DFT results

We ran r2SCAN on cubic Co2GeS4 (Fd-3m) and found that its plasma energy ħω_p is 2.77 eV, its Fermi-surface rms average of vF is 3.63 ×10⁵ m/s, its ρ0λ product is 24.8 ×10⁻¹⁶ Ω m² and its spin polarisation of the current is 71 %.

When La2Fe3Ni (R-3m) is calculated with r2SCAN, the plasma energy ħω_p is 2.18 eV, the Fermi-surface rms average of vF is 1.65 ×10⁵ m/s, the ρ0λ product is 19.5 ×10⁻¹⁶ Ω m², the ωp,min is 1.47 eV, the ħω_p (max) is 2.45 eV and the ρ × λ (best axis) is 15.9 ×10⁻¹⁶ Ω m².

We ran r²SCAN+rVV10 on Ba6Pb2NF (Fm-3m) and found that its plasma energy ħω_p is 0.46 eV and its Fermi-surface rms average of vF is 3.96 ×10⁵ m/s.

We ran r²SCAN+rVV10 on rhombohedral SbSe2Zr2 (R-3m) and found that its plasma energy ħω_p is 2.80 eV, its Fermi-surface rms average of vF is 3.82 ×10⁵ m/s, its ρ0λ product is 25.2 ×10⁻¹⁶ Ω m², its ωp,min is 0.95 eV, its ħω_p (max) is 3.36 eV and its ρ × λ (best axis) is 17.6 ×10⁻¹⁶ Ω m².

We ran r2SCAN on tetragonal BaIn2SnZn (I4mm) and found that its plasma energy ħω_p is 3.36 eV, its Fermi-surface rms average of vF is 7.54 ×10⁵ m/s, its ρ0λ product is 34.8 ×10⁻¹⁶ Ω m², its ωp,min is 2.42 eV, its ħω_p (max) is 3.74 eV and its ρ × λ (best axis) is 29.0 ×10⁻¹⁶ Ω m².

When monoclinic Ir2Rh6Zn (C2/m) is calculated with r2SCAN, the plasma energy ħω_p is 3.82 eV, the Fermi-surface rms average of vF is 2.54 ×10⁵ m/s, the ρ0λ product is 9.37 ×10⁻¹⁶ Ω m², the ωp,min is 3.68 eV, the ħω_p (max) is 3.94 eV and the ρ × λ (best axis) is 9.08 ×10⁻¹⁶ Ω m².

We ran r2SCAN on orthorhombic GaPdSr (Pnma) and found that its plasma energy ħω_p is 3.56 eV, its Fermi-surface rms average of vF is 4.31 ×10⁵ m/s, its ρ0λ product is 17.9 ×10⁻¹⁶ Ω m², its ωp,min is 3.06 eV, its ħω_p (max) is 4.16 eV and its ρ × λ (best axis) is 14.0 ×10⁻¹⁶ Ω m².

We ran r2SCAN on tetragonal MoZn4Zr5 (P4/mmm) and found that its plasma energy ħω_p is 3.05 eV, its Fermi-surface rms average of vF is 3.44 ×10⁵ m/s, its ρ0λ product is 19.4 ×10⁻¹⁶ Ω m², its ωp,min is 2.12 eV, its ħω_p (max) is 3.42 eV and its ρ × λ (best axis) is 15.6 ×10⁻¹⁶ Ω m².

We ran r2SCAN on monoclinic RuV (P2/m) and found that its plasma energy ħω_p is 3.17 eV, its Fermi-surface rms average of vF is 3.36 ×10⁵ m/s, its ρ0λ product is 18.5 ×10⁻¹⁶ Ω m², its ωp,min is 2.50 eV, its ħω_p (max) is 3.72 eV and its ρ × λ (best axis) is 13.4 ×10⁻¹⁶ Ω m².

When Y6PSe5 (C2/m) is calculated with r2SCAN, the plasma energy ħω_p is 3.40 eV, the Fermi-surface rms average of vF is 5.20 ×10⁵ m/s, the ρ0λ product is 23.5 ×10⁻¹⁶ Ω m², the ωp,min is 2.84 eV, the ħω_p (max) is 3.83 eV and the ρ × λ (best axis) is 19.1 ×10⁻¹⁶ Ω m².

We ran r²SCAN+rVV10 on tetragonal AsBi4La5 (I4/mmm) and found that its plasma energy ħω_p is 0.90 eV, its Fermi-surface rms average of vF is 3.68 ×10⁵ m/s, its ρ0λ product is 247 ×10⁻¹⁶ Ω m², its ωp,min is 0.84 eV, its ħω_p (max) is 0.99 eV and its ρ × λ (best axis) is 227 ×10⁻¹⁶ Ω m².

We ran r2SCAN on Mg3RhCu2In3 (P-62m) and found that its plasma energy ħω_p is 5.13 eV, its Fermi-surface rms average of vF is 7.48 ×10⁵ m/s, its ρ0λ product is 15.4 ×10⁻¹⁶ Ω m², its ωp,min is 4.42 eV, its ħω_p (max) is 5.44 eV and its ρ × λ (best axis) is 14.2 ×10⁻¹⁶ Ω m².